{"formula": "orthorhombic intermetallic CoRh6Ga5", "sg": "Immm, no. 71", "xc": "DFT (r2SCAN)", "energy above the convex hull [meV per atom]": 0.0, "atomization energy per atom [eV atom⁻¹]": 4.94, "DOS(EF) [per eV per atom]": 0.18, "band-structure Sommerfeld coefficient γ_band [mJ/(mol K²)]": 5.3, "calculated density [g cm⁻³]": 10.59}
{"formula": "orthorhombic intermetallic PtAuSn2", "sg": "Pmmn, no. 59", "xc": "DFT (r2SCAN)", "energy above the convex hull [meV per atom]": 62, "atomization energy per atom [eV atom⁻¹]": 4.21, "DOS(EF) [per eV per atom]": 0.36, "band-structure Sommerfeld coefficient γ_band [mJ/(mol K²)]": 3.44, "calculated density [g cm⁻³]": 11.91, "formation enthalpy with spin-orbit coupling [eV atom⁻¹]": -0.289}
{"formula": "intermetallic Pt5In", "case": "thin film exposing the (010) face, ~8 Å slab cut parallel to {110} of the cubic parent structure, with Rh occupying the outermost Pt sites", "xc": "PBEsol+DMFT", "γel [mJ/(mol K²)]": 28.500}
{"formula": "ZrTiTe4", "sg": "P2/m", "case": "at 1.5 GPa", "xc": "PBEsol+DMFT", "γel [mJ/(mol K²)]": 5.250}
{"formula": "calcite-type VBO3", "xc": "r2SCAN+U", "vibrational entropy S_vib at T = 50 K [J/(mol K)]": 1.0, "vibrational entropy S_vib at T = 100 K [J/(mol K)]": 8.0, "vibrational entropy S_vib at T = 200 K [J/(mol K)]": 33.0, "vibrational entropy S_vib at T = 298 K [J/(mol K)]": 59.0, "vibrational entropy S_vib at T = 600 K [J/(mol K)]": 123.0, "vibrational entropy S_vib at T = 1000 K [J/(mol K)]": 179.5}
{"formula": "Ca2V2O7", "sg": "C2/m", "xc": "DFT (r2SCAN)", "Cv (T = 50 K) [J/(mol K)]": 35, "Cv (T = 100 K) [J/(mol K)]": 94, "Cv (T = 200 K) [J/(mol K)]": 167, "Cv (T = 298 K) [J/(mol K)]": 204, "Cv (T = 600 K) [J/(mol K)]": 250, "Cv (T = 1000 K) [J/(mol K)]": 264, "measured": "Ca2V2O7 (P-1): heat capacity 213.9 J/(mol K) (298 K)"}
{"formula": "rhombohedral As8Te9", "sg": "R-3m, no. 166", "xc": "r2SCAN+rVV10", "energy above the convex hull [meV per atom]": 31, "atomization energy per atom [eV atom⁻¹]": 2.74, "DOS(EF) [per eV per atom]": 0.03, "band-structure Sommerfeld coefficient γ_band [mJ/(mol K²)]": 1.2, "calculated density [g cm⁻³]": 6.28, "formation enthalpy with spin-orbit coupling [eV atom⁻¹]": 0.028}
{"formula": "C14H10HgN6S2", "sg": "C2/c", "xc": "r2SCAN+rVV10", "Cv (T = 50 K) [J/(mol K)]": 109, "Cv (T = 100 K) [J/(mol K)]": 182, "Cv (T = 200 K) [J/(mol K)]": 277, "Cv (T = 298 K) [J/(mol K)]": 360, "Cv (T = 600 K) [J/(mol K)]": 548, "Cv (T = 1000 K) [J/(mol K)]": 667}